Calculated properties

At the PET-OMat-S (machine-learned potential) level, PbSiS2Se2 (C2) shows a volume of the conventional unit cell of 371.1 Å³ and a number of formula units Z of 2. According to PBE+D3(BJ), CSiO4 (#173) has a conventional cell volume of 140.1 Å³, a number of atoms in the cell of 12 and a volume per atom of 11.67 Å³. At the PET-MAD-S 1.6 (machine-learned potential) level, Li2CuSbS4 (#7) shows a volume of the unit cell of 336.7 Å³ and a number of atoms in the cell of 16. At the r2SCAN+SOC level, Sr4HfPbO8 (#10) shows a volume of the conventional unit cell of 213.2 Å³, a number of formula units Z of 1 and a volume per atom of 15.23 Å³. At the DFT-LDA level, CdMgO2 (P4/mmm) shows a volume of the conventional unit cell of 44.47 Å³ and a number of formula units Z of 1. At the r2SCAN meta-GGA level, ordered CsCl0.25Br0.75 (#221) shows a unit cell volume of 380.8 Å³ and a number of atoms in the cell of 8. At the PET-OMAD-S (machine-learned potential) level, rock salt CaS shows a unit cell volume (Z = 4) of 178.7 Å³. At the r2SCAN meta-GGA level, Zr4CSb2P (#164) shows a cell volume (Z = 1) of 157.2 Å³. According to MACE-MPA-0 (machine-learned potential), Ni2GeSi (#4) has a volume of the conventional unit cell of 96.80 Å³ and a number of formula units Z of 2. According to r2SCAN+rVV10, MgCoTe3 (#4) has a unit cell volume of 2058 Å³, a number of atoms in the cell of 80 and a volume per atom of 25.73 Å³. According to optB88-vdW, SnGe3 (Cmcm) has a unit-cell volume of 441.1 Å³ and a number of atoms in the cell of 16. At the PET-OMat-S (machine-learned potential) level, Ru4CoNi2 (Fmm2) shows a volume of the unit cell of 350.8 Å³ and a number of formula units Z of 4. At the MACE-MPA-0 (machine-learned potential) level, Ba2CuAg3O4 (#12) shows a cell volume (Z = 2) of 380.8 Å³. According to r2SCAN meta-GGA, K6Sc7Zr14O14N14 (#146) has a unit cell volume (hexagonal axes) of 2170 Å³ and a number of atoms in the cell of 165. At the GFN1-xTB (tight binding) level, beta-Ga2O3 shows a cell volume of 223.7 Å³, a number of atoms in the cell of 20 and a volume per atom of 11.18 Å³. According to DFT (PBEsol), Re3MoO12 (#123) has a unit cell volume of 214.7 Å³ and a number of atoms in the cell of 16. According to Stillinger-Weber (force field), Zn5SSe3Te (#160) has a conventional cell volume (hexagonal axes, 30 atoms) of 705.1 Å³ and a volume per atom of 23.50 Å³. At the r2SCAN+rVV10 level, HgSCl (#164) shows a unit cell volume (6 atoms) of 171.5 Å³. According to r2SCAN meta-GGA, ThCo2 (#191) has a conventional cell volume (3 atoms) of 52.74 Å³. At the r2SCAN+rVV10 level, Li2HgTe2 (I-42d) shows a cell volume V (Z = 4) of 538.2 Å³. According to DFT (PBEsol), ZrFe2C (#225) has a cell volume V (16 atoms) of 174.2 Å³. At the r2SCAN+rVV10 level, Al2MoTe4 (#166) shows a conventional cell volume (hexagonal axes) of 622.9 Å³ and a number of atoms in the cell of 21. At the DFT (PBE) level, In2AuCl3 (P-3m1) shows a cell volume V of 172.1 Å³, a number of formula units Z of 1 and a volume per atom of 28.68 Å³. At the DFT (PBEsol) level, BaCo2F6 (P-31m) shows a unit cell volume (9 atoms) of 138.4 Å³ and a volume per atom of 15.37 Å³.